crystal	space group	functional	remark	result
rhombohedral YAl3O6	R3	PET-OMat-S (machine-learned potential)	-	volume of the conventional unit cell (hexagonal axes, 30 atoms) 296.7 Å³
NaInV2O6	C2/c	PBE+U	-	volume of the unit cell 652.4 Å³; number of atoms in the cell 40
orthorhombic silicon dioxide	Ima2	PET-OMAD-S (machine-learned potential)	-	volume of the unit cell (24 atoms) 436.4 Å³
Y4Ti4Ga3Ge	I4mm	HSE06	doubtful	unit cell volume 519.8 Å³; number of atoms in the cell 24
Hf3Zr2N5	R-3m	MACE-MPA-0 (machine-learned potential)	-	volume of the conventional unit cell (hexagonal axes) 356.8 Å³; number of atoms in the cell 30
trigonal KAlCr2O8	P-3m1	r²SCAN	-	cell volume V (12 atoms) 174.6 Å³; volume per atom 14.55 Å³
triclinic C6H8AgIN2	P-1	r²SCAN+rVV10	-	unit cell volume 412.9 Å³; number of formula units Z 2; volume per atom 11.47 Å³
DyCuSn	P63/mmc	r²SCAN	-	cell volume 129.7 Å³; number of atoms in the cell 6
monoclinic NiAuSn6	C2/m	GGA-PBEsol	-	conventional cell volume (32 atoms) 810.5 Å³
monoclinic HgZnSe2	Pm	GGA-PBEsol	-	unit-cell volume 102.1 Å³; number of atoms in the cell 4; volume per atom 25.51 Å³
tetragonal Pb2AlNbO6	P4/mmm	GGA-PBE	-	conventional cell volume 125.5 Å³; number of atoms in the cell 10
HfTi2VO8	Cm	GGA-PBE	-	unit cell volume (Z = 2) 307.6 Å³
tetragonal Mn5Ir4	I4/mmm	GGA-PBEsol	not the ground state; doubtful	conventional cell volume (18 atoms) 230.1 Å³
Co3NiGeSi3	R3	GGA-PBEsol	-	conventional cell volume (hexagonal axes, Z = 3) 264.4 Å³
C6H5FN2	P-1	r²SCAN+D3(BJ)	-	volume of the conventional unit cell 280.1 Å³; number of atoms in the cell 28
Mg3HgO2F4	Ibca	HSE06	-	unit cell volume 992.8 Å³; number of formula units Z 8
Zr3Fe2Cu	P4/mmm	MACE-MPA-0 (machine-learned potential)	-	unit cell volume 99.42 Å³; number of formula units Z 1; volume per atom 16.57 Å³
Co3GaAl2In	C2/m	GGA-PBEsol	-	unit cell volume (Z = 2) 192.9 Å³; volume per atom 13.78 Å³
orthorhombic FrNiO2	Cmce	r²SCAN	-	cell volume V (Z = 8) 631.0 Å³
monoclinic Rb2AgCl7	C2/m	r²SCAN+D3(BJ)-ATM	-	unit-cell volume (20 atoms) 589.9 Å³
orthorhombic NiPdGe	Pnma	r²SCAN	-	unit-cell volume (Z = 4) 160.8 Å³
monoclinic GeNbSbO5	P2_1	r²SCAN+rVV10	-	unit cell volume 441.0 Å³; number of atoms in the cell 32
monoclinic AuPS2	Cm	r²SCAN+rVV10	-	unit-cell volume 173.3 Å³; number of atoms in the cell 8
orthorhombic LaAgGa2Al	Imm2	SevenNet-l3i5 (machine-learned potential)	-	unit cell volume (Z = 2) 212.9 Å³; volume per atom 21.29 Å³
tetragonal Ba2LaCu2TaO8	P4/mmm	r²SCAN	-	conventional cell volume 190.4 Å³; number of formula units Z 1
triclinic Mn3Fe4(PO4)6	P-1	r²SCAN+U	-	unit cell volume 438.4 Å³; number of formula units Z 1; volume per atom 11.85 Å³
orthorhombic SiSn	Imm2	GGA-PBE	-	unit-cell volume (8 atoms) 235.4 Å³
orthorhombic bismuth orthovanadate	Pbcn	GGA-PBEsol	-	unit cell volume (24 atoms) 314.6 Å³; volume per atom 13.11 Å³
tetragonal ZrAl2Ga	P4/mmm	optB86b-vdW	-	unit cell volume (Z = 1) 68.21 Å³; volume per atom 17.05 Å³
monoclinic NiAuSn4	P2_1/c	r²SCAN	-	volume of the unit cell 279.0 Å³; number of atoms in the cell 12
trigonal LaAgZnAsP	P3m1	r²SCAN	-	conventional cell volume 109.4 Å³; number of atoms in the cell 5
orthorhombic W2CoB2	Immm	LDA	-	cell volume (Z = 2) 98.96 Å³